MACE-MPA-0 (machine-learned potential) predicts that BaMoF6 (R-3) has a cell volume (hexagonal axes, Z = 3) of 595.1 Å³. rSCAN gives CoNiCu (P3m1) a cell volume (3 atoms) of 32.83 Å³ and a volume per atom of 10.94 Å³. r²SCAN gives Fe3Ni (R-3m) a cell volume (hexagonal axes, Z = 3) of 138.1 Å³. r²SCAN+U+rVV10 predicts that Cu(NO3)2 (Pmn21) has a cell volume of 445.3 Å³ and a number of formula units Z of 4. LDA gives In4NP2As (P3m1) a cell volume (Z = 1) of 182.6 Å³. SevenNet-0 (machine-learned potential) gives Au2PbPSb (Amm2) a cell volume of 529.9 Å³ and a number of atoms in the cell of 20. r²SCAN+rVV10 gives CaHf3Se6Cl2 (R-3m) a cell volume (hexagonal axes, Z = 3) of 928.8 Å³ and a volume per atom of 25.80 Å³. PBEsol gives Sc15Ru8IrPt7Si (Cm) a cell volume of 1030 Å³ and a number of atoms in the cell of 64.